DFT results

TiWSe2Te2 (P3m1) (on the lattice of NbWSe2Te2) was studied in r2SCAN+rVV10 (remark: without LO-TO splitting), where its highest Γ-point phonon frequency equals 329 cm^-1. GaBr$_2$I (C2/m) (at 4 GPa) was studied in LDA (remark: without LO-TO splitting), where its highest Γ-point phonon frequency equals 321 cm^-1.